Q: What does r2SCAN+U give for TmCuO2 in R-3m?
A: The calculated density is 7.53 g/cc and the energy above the lowest-energy combination of other phases is 20 meV per atom.

Task: estimate the HSE06 with spin–orbit coupling result for p-type carriers in double perovskite Ba2ZnWO6.
Answer: Seebeck coefficient at 900 K and a carrier concentration of 1e+18 cm⁻³ 883 μV K⁻¹, Seebeck coefficient at 900 K and a carrier concentration of 1e+19 cm⁻³ 685 μV K⁻¹, Seebeck coefficient at 900 K and a carrier concentration of 1e+20 cm⁻³ 486 μV K⁻¹ and Seebeck coefficient at 900 K and a carrier concentration of 1e+21 cm⁻³ 288 μV K⁻¹

Q: What does MACE-MPA-0 (machine-learned potential) give for Ir4Rh5Ni in P4/mmm ([001] axis strained uniaxially by -1%)?
A: The strain energy is 1.397 meV per atom and the σ (uniaxial, tension positive) is -3.226 GPa.

Task: estimate the r2SCAN meta-GGA result for a random alloy of FePdMnAl in I4mm.
Answer: energy of mixing 53.3 meV per atom, alloy interaction parameter 0.426 eV per shared site, net spin magnetization 0.00 μB/atom, calculated density 7.42 g/cc and unit-cell volume increase over the Vegard value -1.1 %

Q: What does r2SCAN with spin–orbit coupling give for Ta2Fe3Sn in P63/mmc?
A: The orbital magnetic moment of iron with spins along c is 0.065 μ_B and the μ_orb of Fe (spins ∥ a) is 0.082 μ_B.

Q: What does r2SCAN meta-GGA give for BaNbO3 in P23?
A: The width of the photon-energy range with indefinite permittivity is 0.00 eV, the C*ab is 14, the CIELAB lightness is 45, the CIELAB a* is -1, the b* value is -14 and the lowest principal plasma energy is 0.36 eV.

Q: What does r2SCAN+rVV10 give for La6CrGe2Se14 in P1?
A: The VBM-referenced center of mass of the occupied Ge 4s partial DOS is -10.61 eV, the 4p-projected electron count per Ge site in the occupied bands is 2.2, the 4p-projected electron count per Se site in the occupied bands is 4.5 and the VBM-referenced center of mass of the occupied Se 4p partial DOS is -3.22 eV.

Task: estimate the r2SCAN meta-GGA result for NbCo in Pm-3m.
Answer: r2SCAN full-QHA average linear CTE at 300 K 6.3 10⁻⁶/K, degree of cancellation of the positive thermal expansivity contribution by negative-γ phonon modes at T = 300 K (r2SCAN meta-GGA) 0.00 % and estimated high-temperature product of volumetric thermal expansion coefficient and isothermal bulk modulus (r2SCAN) 3.74 MPa/K

Q: What does BLYP give for orthorhombic CaSnO3?
A: The second-order elastic constant C33 is 225 GPa, the second-order elastic constant C44 is 66.1 GPa and the second-order elastic constant C66 is 82.2 GPa.

Q: What does r2SCAN+rVV10 with HSE06 band edges give for the Ca2N/WSe2 monolayer contact (remark: this method failed a lab check: a barrier's change between two contacts, against spectra)?
A: The n-type Schottky barrier is 0.633 eV and the p-type Schottky barrier is 1.116 eV.

Q: What does PET-OMAD-S (machine-learned potential) give for TiWVC3 in P3m1?
A: The frequency of the lowest Γ-point optical mode (negative values denote imaginary frequencies) is 104.2 cm^-1.

Task: estimate the r2SCAN meta-GGA result for ScGa2N3 in Imm2.
Answer: volume per atom 11 Å3/atom

Q: What does SOGGA give for Cu2CrGaO4 in C2/m?
A: The highest spin moment of any atom is 2.727 μ_B.

Q: What does HSE06 hybrid DFT give for Y5GaTe4 in I4/m?
A: The theoretical band-gap energy (incl. SOC) is 0.00 eV.

Task: estimate the DFT (PBEsol) result for WRu3N4 in P3m1.
Answer: E_f 0.2 eV atom⁻¹

Q: What does r2SCAN+rVV10 give for Mg2CdZn2Se5 in Imm2?
A: The vibrational free energy at 50 K is 29 meV per atom, the vibrational free energy at 100 K is 25 meV per atom, the vibrational free energy at 200 K is 3 meV per atom, the vibrational free energy at 298 K is -29 meV per atom, the vibrational free energy at 600 K is -171 meV per atom and the vibrational free energy at 1000 K is -419 meV per atom.